DFT results

Q: What does HSE give for Tl2CdNpS4 [P2/m]?
A: The calculated bandgap energy is 1.72 eV.

Task: estimate the HSE result for BiCuOSe [P4/nmm].
Answer: calculated bandgap energy 1.13 eV
Measurements on it find a band gap of 0.8 eV (ZrSiCuAs type, indirect).

Task: estimate the r2SCAN with HSE06 band edges result for a lithium atom occupying a magnesium lattice site in rock-salt MgS [Fm-3m, cubic] (remark: further charges may be stable).
Answer: no-phonon line energy for electron trapping by the defect in charge state 0 3.28 eV

Q: What does r2SCAN+U and HSE06 give for Ba3Zr2MoO9 [C2/m]?
A: The ν of the strongest IR band is 501 cm-1, the integrated molar absorption coefficient of the strongest IR band is 2516 km/mol, the total IR intensity is 20965 km/mol and the frequency of the highest polar LO mode is 785 cm-1.